La2PdSn2 (space group C2/m, monoclinic) by r2SCAN => formation energy from the elements -0.94 eV per atom
In6NP4As (space group P3m1, trigonal) by PBEsol => formation energy from the elements -0.07 eV per atom
antifluorite Cu2Te by r2SCAN => formation energy from the elements 0.09 eV per atom [experimental value: Cu2Te (phase not stated): formation enthalpy = -10 kcal/mol (298 K)]
zinc-blende AlSb by r²SCAN+rVV10 => formation energy from the elements -0.24 eV per atom [experimental value: formation enthalpy = -50.2 kJ/mol, or -0.26 eV/atom (zincblende, 300 K)]
Ti2Al5Si (space group P-4m2, tetragonal) by r2SCAN => formation energy from the elements -0.44 eV per atom
K3Tc2O4F3 (space group I4/mmm, tetragonal) by r2SCAN => formation energy from the elements -2.20 eV per atom
Zr5Al (space group Cmmm, orthorhombic) by r2SCAN => formation energy from the elements -0.17 eV per atom
Sr2FeO3 (space group Immm, orthorhombic) by optB86b-vdW (remark: doubtful: it includes the strain energy of another functional's geometry) => formation energy from the elements -2.45 eV per atom
Mg3ZnTe4 (space group P-43m) by r²SCAN+rVV10 => formation energy from the elements -0.89 eV per atom
BaCaSeTe (space group P21/m) by PET-OMAD-S (machine-learned potential) => formation energy from the elements -1.84 eV per atom
KYIn2Br6 (space group R3) by PBEsol => formation energy from the elements -1.47 eV per atom
Y0.733Sr0.267Si (space group Cmcm, orthorhombic), random mixed crystal by r2SCAN => formation energy from the elements -0.74 eV per atom
Sr2NiAl (space group R3m) by PBEsol => formation energy from the elements -0.17 eV per atom
Na3(NH)(NH2) (space group Pm, monoclinic) by r2SCAN => formation energy from the elements -0.31 eV per atom
K4SrPu3O12 (space group Im-3m, cubic) by r2SCAN => formation energy from the elements -2.64 eV per atom
SiSn (space group I-4m2, tetragonal) by revTPSS (remark: doubtful: it includes the strain energy of another functional's geometry) => formation energy from the elements 0.24 eV per atom